Simulation summary

compound; space group; method; result
ordered Hf0.5Ti0.5O2; Pmn21, no. 31; SevenNet-l3i5 (machine-learned potential); "conventional cell volume 227.5 Å³; number of atoms in the cell 12"
ZrS; Cmcm, no. 63; PBEsol; "conventional cell volume (Z = 4) 136.8 Å³; volume per atom 17.10 Å³"
MnNi7; Fm-3m; r2SCAN; unit-cell volume (32 atoms) 346.4 Å³
B4CO4; I-4, no. 82; MACE-MPA-0 (machine-learned potential); "volume of the conventional unit cell 125.8 Å³; number of atoms in the cell 18"